First-principles data

Compound; Space group; Method; Result
hexagonal KPb₂(CO₃)₂F; P6₃/mmc; r²SCAN+rVV10; "volume of the conventional unit cell 331.4 Å³; number of formula units Z 2; volume per atom 13.81 Å³"
hexagonal ReSn₂P₂; P6̄m2; PBEsol; "volume of the unit cell 102.6 Å³; number of formula units Z 1"
tetragonal Ca₂SnGeO₆; I4/m; rigid-ion Morse (force field); "unit cell volume (20 atoms) 229.4 Å³; volume per atom 11.47 Å³"
hexagonal Ho₅Tl₃; P6₃/mcm; r2SCAN; "cell volume 453.9 Å³; number of formula units Z 2"
tetragonal Sr₂Pt₃Ga₄Al; P4̄m2; r2SCAN; "unit cell volume 199.1 Å³; number of atoms in the cell 10; volume per atom 19.91 Å³"
Ti5Si2Sb; I4/mcm; r2SCAN; "cell volume 526.4 Å³; number of formula units Z 4"
tetragonal CdIn₂SiO₆; I4/m; MACE-MPA-0 (machine-learned potential); "unit cell volume 236.1 Å³; number of atoms in the cell 20; volume per atom 11.81 Å³"
trigonal TiVCrN₃; P3m1; MACE-MPA-0 (machine-learned potential); "conventional cell volume (6 atoms) 52.96 Å³; volume per atom 8.826 Å³"
monoclinic VSnSe₄; P2/m; PBE+D3(BJ); "conventional cell volume (6 atoms) 134.4 Å³; volume per atom 22.40 Å³"
Mn2Fe3Ti3O12; P1; r²SCAN+U; unit cell volume (Z = 1) 212.6 Å³
tetragonal NiPdIn₄; P4/mmm; SCAN+rVV10; unit-cell volume (6 atoms) 121.2 Å³
L21 Ru₂TiGe; -; r2SCAN; unit cell volume (16 atoms) 220.3 Å³